DFT results

We ran r2SCAN+D3(BJ) on monoclinic MgSnO₃ (magnesium metastannate) (P2₁/m) (-3% (001) biaxial strain) and found that its lowest Γ-point phonon frequency excluding acoustic modes (imaginary reported as negative) is 81.83 cm-1.
We ran DFT (r2SCAN) on orthorhombic Hf₃Mn₂Ru (Cmmm) and found that its shear modulus of elasticity is 83.4 GPa, its Young's modulus is 210 GPa, its transverse contraction ratio is 0.26, its D_calc is 12.5 g/cc, its B is 147 GPa and its Ranganathan–Ostoja-Starzewski anisotropy index is 0.17.